Calculated properties

crystal & symmetry & system & theory & longitudinal modulus, as AMSET was given it [GPa] \\
\hline
Ba$_{3}$ZnO$_{4}$ & R$\bar{3}$c, No. 167 & temperature: 900, bands: hse06, carriers: holes, doping: 19 & strained cells' stresses (r²SCAN+rVV10) & 129 \\
Ag2 Mg1 Si1 Te4 & I$\bar{4}$, No. 82 & temperature: 900, bands: hse06, carriers: holes, doping: 19 & strained cells' stresses (r²SCAN) & 62 \\
CuAuSiTe3 & Cc & temperature: 600, bands: hse06, carriers: electrons, doping: 19 & strained cells' stresses (r²SCAN) & 89 \\
RbLaSe$_{4}$ & P4/nbm, No. 125 & - & strained cells' stresses (r²SCAN) & 57 \\